BaInSn$_{4}$ (F$\bar{4}$3m, No. 216) by r²SCAN => 5s-projected electron count per Sn site in the occupied bands 1.6, band center ε_5s − E$_{F}$ of occupied Sn states -6.83 eV, 5p-projected electron count per Sn site in the occupied bands 2.6, band center ε_5p − E$_{F}$ of occupied Sn states -2.94 eV
Cs$_{2}$KMn$_{2}$Cl$_{7}$ (I4/mmm, No. 139) by r²SCAN+U+rVV10 => Mn–Cl nearest-neighbor distance 2.50 Å, Cs–Cl nearest-neighbor distance 3.46 Å, K–Cl nearest-neighbor distance 3.49 Å
CuScHfSe$_{4}$ (Imma, No. 74) by r²SCAN with spin–orbit coupling (remark: The undoped crystal's own electrons and holes change the coefficient by 10 μV/K or more up to 10¹⁹ per cm³ at 300 K, up to 10²⁰ at 600 K and up to 10²⁰ at 900 K, and the second set's often at heavier doping and lower temperature too. Those values, of which some even have their sign reversed, hang on the gap, and on giving electrons and holes the same relaxation time. r2SCAN usually makes a gap too narrow. HSE06 gives these bands a gap of 0.47 eV) => intrinsic c-axis conductivity normalised by the relaxation time τ at 300 K 0.70 ×10¹⁸ per Ω m s, intrinsic c-axis conductivity normalised by the relaxation time τ at 600 K 2.0 ×10¹⁸ per Ω m s, intrinsic c-axis conductivity normalised by the relaxation time τ at 900 K 3.7 ×10¹⁸ per Ω m s
NiCr$_{2}$O$_{4}$ (nickel(II) chromite) (Ima2, No. 46), at 300 K by r²SCAN+U => 50% thermal conductivity accumulation frequency 95 1/cm, 90% thermal conductivity accumulation frequency 265 1/cm
Ba$_{3}$(BO$_{3}$)As (P6$_{3}$/mmc, No. 194), point defect As$_{O}$, in the growth that favours it most by r²SCAN with HSE06 band edges => E$_{form}$ (E$_{F}$ at midgap) 2.20 eV
SrMn(PO$_{4}$)$_{2}$ (P$\bar{3}$, No. 147) by r²SCAN+U => mean Bader atomic volume of strontium 17.2 Å^3, mean Bader atomic volume of manganese 6.5 Å^3, mean Bader atomic volume of phosphorus 2.8 Å^3, mean Bader atomic volume of oxygen 14.0 Å^3
Gd5Mo2O12 (P1) by r²SCAN+U => shear modulus 63.6 GPa, Young's modulus 167 GPa, Poisson's ratio (μ) 0.32, density 7.43 g/cm^3, bulk modulus B 150 GPa, universal anisotropy index (5G_V/G$_{R}$ + K$_{V}$/K$_{R}$ − 6) 0.21
Cs$_{2}$IrO$_{2}$F$_{4}$ (C2/m, No. 12) by r²SCAN shifted to the HSE06 gap => computed absorption onset relative to the band gap 0.02 eV, lowest photon energy with direct absorption coefficient α$_{dir}$ ≥ 10 μm⁻¹ 2.75 eV, linear absorption coefficient (direct transitions, 589 nm) 1.8 per μm, ideal solar conversion efficiency of a 0.5 micron thick PV cell without phonon-assisted absorption 8.1 %